DFT results

[r2SCAN meta-GGA] Ca3Pd4Si2 [C2/m]: mean Bader basin volume (Ca) = 14.1 Å³, mean Bader basin volume (Pd) = 26.5 Å³, mean Bader basin volume (Si) = 18.5 Å³
[r2SCAN+rVV10] Ga₂SiS₅ [I4̄2d]: net magnetic moment = 0.00 μB per atom
[r2SCAN meta-GGA] V₆MnGe [Pm3̄]: site moments (V) = 0.30 μB, site moments (Mn) = -2.31 μB
[r2SCAN+rVV10] ZrGeTe₃Se [Cmc2₁]: hole mass (along c) = 0.33 m_e, hole mass (along b) = 0.56 m_e, hole mass (along a) = 0.93 m_e
[r2SCAN meta-GGA] Mg₇Ag [I4/mmm]: plasma frequency = 7.61 eV, rms Fermi velocity = 10.9 ×10⁵ m/s, resistivity times mean free path = 9.54 ×10⁻¹⁶ Ω m², lowest plasma frequency = 7.59 eV, highest plasma frequency = 7.66 eV, resistivity times mean free path along best axis = 9.47 ×10⁻¹⁶ Ω m²
[MACE-MPA-0 (machine-learned potential)] SrPtO₃ [Imma], biaxially strained by -2% in the (100) plane: lowest optical phonon at the zone centre (negative if imaginary) = -76.03 cm⁻¹
[r2SCAN+rVV10] hexagonal BaAg₅(0001)/cubic magnesium aluminate (111): shortest distance across = 2.46 Å, interface dipole = 0.95 eV
[r2SCAN with HSE06 band edges] Ag2MgSiS4 [I-4], N on S's site, in the growth that favours it most (remark: further charges may be stable): formation energy with Fermi level in mid gap = 2.33 eV
[r2SCAN+D3(BJ)] ordered GaTe₀.₇₅Se₀.₂₅ [Pm], under +1.5% shear between [100] and [010]: mean distance to the nearest neighbour = 2.515 Å, shortest distance from Ga to its first shell of neighbours = 2.425 Å, longest distance from Ga to its first shell of neighbours = 2.683 Å
[HSE06 hybrid DFT] LuCu6O8I [Fm-3m]: calculated gap of one spin = 2.67 eV
[HSE06 hybrid DFT] KTl₂In₃Cl₆ [C2/m]: calculated least direct gap = 2.83 eV, calculated band gap with spin-orbit coupling = 2.72 eV, calculated least direct gap with spin-orbit coupling = 2.72 eV
[r2SCAN+U] MnAlW2O8 [Pc]: calculated band gap = 1.61 eV
[r2SCAN meta-GGA] Zr6SnBi [Pm-3]: plasma frequency = 3.53 eV, rms Fermi velocity = 2.90 ×10⁵ m/s, resistivity times mean free path = 12.3 ×10⁻¹⁶ Ω m², spin polarisation of current = 0.0 %
[r2SCAN meta-GGA] CaCrF₆ [R3̄m] (remark: doubtful: the run may have ended in a false, metastable or unconverged electronic or spin state): lowest optical phonon at the zone centre (negative if imaginary) = -761.3 cm⁻¹
[r2SCAN meta-GGA] Sr₂Au₃Sn [Imm2]: states at the Fermi level per eV per atom of its element (Sr 4d) = 0.50, states at the Fermi level per eV per atom of its element (Au 5d) = 0.081, states at the Fermi level per eV per atom of its element (Sn 5s) = 0.047, states at the Fermi level per eV per atom of its element (Sn 5p) = 0.96
[HSE06 + SOC] Ca₂ZrSi₄O₁₂ [P2₁/m], hole-type charge carriers: Seebeck coefficient at 900 K (doping 1e+18 per cm³) = 800 μV/K, Seebeck coefficient at 900 K (doping 1e+19 per cm³) = 602 μV/K, Seebeck coefficient at 900 K (doping 1e+20 per cm³) = 404 μV/K, Seebeck coefficient at 900 K (doping 1e+21 per cm³) = 207 μV/K
[r2SCAN+U+rVV10] CaFe₂I₈ [C2/m]: mean spins with what they induce (Fe) = 5 μB
[BEEF-vdW] D022 TiAl₃ [I4/mmm], Au_{Al} (site 1 of 2), 1 in every 27 substituted (remark: doubtful: it includes the strain energy of another functional's geometry): substitution energy = 0.85 eV
[r2SCAN meta-GGA] IrCu₃ [R3̄m]: unscreened plasma energy of free electrons = 6.71 eV, least unscreened plasma energy over polarisations = 5.80 eV, plasmonic quality −ε1/ε2 at 633 nm = 0.60, sunlight absorbed by an opaque piece = 29 %, daylight through a 10 nm film = 22 %, width of hyperbolic range = 0.00 eV
[r2SCAN+U+rVV10 shifted to the HSE06 gap] NaMn5Br12 [C2/m]: calculated onset above band gap = 0.04 eV, onset of direct absorption at 10 per μm = 0.59 eV, direct absorption at 589 nm = 5.3 per μm, efficiency of an ideal solar cell 0.5 μm thick by direct absorption = 15.3 %
[r2SCAN + SOC] Cu₂In₂TeS₃ [C2]: valence split off energy = 0.079 eV, valence spin splitting = 2 meV, valence spin splitting coefficient α = 0.20 eV Å, conduction spin splitting = 13 meV, conduction spin splitting coefficient α = 0.84 eV Å
[HSE06 hybrid DFT] HfO₂ [Pca2₁], interstitial iron diffusion, polar orthorhombic, 3+ charge state, unpaired electrons: 1 (remark: If the spin changes on the way, to 5 unpaired electrons, the barrier in r2SCAN could be as low as 2.20 eV; If the spin changes on the way, to 5 unpaired electrons, the barrier in HSE06 could be as low as 2.04 eV; If the spin changes on the way, to 3 unpaired electrons, the barrier in r2SCAN in the smaller cell could be as low as 2.30 eV): migration barrier (along [0 0 1]) = 3.30 eV
[r2SCAN meta-GGA] Cu₃AmS₃ [P3̄1m]: calculated band gap = 0.00 eV
[r2SCAN meta-GGA] Pu2O2(CN2) [P-3m1]: field gradient Vzz (C) = -3.93 ×10²¹ V/m², field gradient's asymmetry (C) = 0.03, field gradient Vzz (O) = -0.66 ×10²¹ V/m², field gradient's asymmetry (O) = 0.32, quadrupole coupling size (O) = 0.406 MHz, highest NQR line (O) = 0.120 MHz
[TM] NiAgPd₂In₂ [P3m1], biaxially strained by +2% in the (112̄0) plane: density of states within about 0.2 eV of the Fermi level = 0.464 states/eV per atom
[r2SCAN+rVV10] CuTi₄Se₈ [C2/m]: calculated band gap = 0.00 eV
[r2SCAN+rVV10] Ag₃PSe₄ [I4̄2m]: energy above hull = 41 meV/atom, cohesive energy = 3.09 eV/atom, density = 5.64 g/cm³
[r2SCAN+rVV10 with HSE06 band edges] tetragonal barium triselenide (001)/bixbyite lutetium oxide (100): valence offset (film less substrate) = 2.02 eV, conduction offset (film less substrate) = -1.84 eV
[HSE06 hybrid DFT] Th3P4-type La₃Te₄: calculated band gap = 0.00 eV
[r2SCAN meta-GGA] CrFe5 [C2/m]: resistivity times mean free path along worst axis = 13.7 ×10⁻¹⁶ Ω m², spin polarisation of current = 23 %
[r2SCAN+U] VPO₄ [P6₃mc]: energy above hull = 157 meV/atom, density = 2.01 g/cm³
[r2SCAN+rVV10] HgGaSbTe [R3m], (112̄0) surface, HgGaSbTe termination above HgGaSbTe: tensile surface stress averaged over directions = 0.6 N/m